Computed values

Pb2MgI6 [C2/m] was studied in r2SCAN+rVV10, where its minimum Mg–I interatomic distance equals 2.93 Å and its minimum Pb–I interatomic distance equals 3.19 Å. Substitutional P on the Si site in calcium silicon nitride [Pbca, no. 61] (site 8c at 0.23 0.52 0.81, in the growth that favours it most) was studied in r2SCAN with HSE06 band edges (remark: further charges may be stable), where its formation energy (EF = Eg/2) equals 0.37 eV. Conduction-band electrons in BaGa4O8Sr [Imm2, no. 44] was studied in HSE06 with spin–orbit coupling, where its Seebeck coefficient (1e+18 cm⁻³ doping, 300 K) equals -366 uV/K, its Seebeck coefficient (1e+19 cm⁻³ doping, 300 K) equals -180 uV/K and its Seebeck coefficient (1e+20 cm⁻³ doping, 300 K) equals -52 uV/K. Ni3Si2 [Fdd2, no. 43] was studied in r2SCAN meta-GGA, where its ⟨ε2^inter⟩ (800–2500 nm) equals 37. Within r2SCAN with spin–orbit coupling, electrons in SrCuScSe3 [P21/m] (remark: The undoped crystal's own electrons and holes change the coefficient by 10 μV/K or more up to 10¹⁸ per cm³ at 600 K and up to 10¹⁹ at 900 K, and the second set's often at heavier doping and lower temperature too. Those values hang on the gap, and on giving electrons and holes the same relaxation time. r2SCAN usually makes a gap too narrow. HSE06 gives these bands a gap of 1.27 eV) is found to have a Seebeck coefficient (1e+18 cm⁻³ doping, 300 K) of -505 uV/K, a Seebeck coefficient (1e+19 cm⁻³ doping, 300 K) of -308 uV/K, a Seebeck coefficient (1e+20 cm⁻³ doping, 300 K) of -118 uV/K and a Seebeck coefficient (1e+21 cm⁻³ doping, 300 K) of -17 uV/K. Within r2SCAN meta-GGA, Al2La3Ni3 [Pnma, no. 62] is found to have a Fermi-level DOS projected onto La 5d orbitals (per eV per La atom) of 0.84, a Fermi-level DOS projected onto La 4f orbitals (per eV per La atom) of 0.097, a Fermi-level DOS projected onto Ni 3d orbitals (per eV per Ni atom) of 0.36 and a Fermi-level DOS projected onto Al 3p orbitals (per eV per Al atom) of 0.59. Within DFT (PBEsol), C3ScW2 [P63/mmc, no. 194] is found to have a bulk modulus B of 297 GPa. ZnCrF6 [R-3] (+2.4% uniaxial strain along [0001]) was studied in PBEsol+U, where its net magnetic moment μ equals 0.25 Bohr magnetons per atom.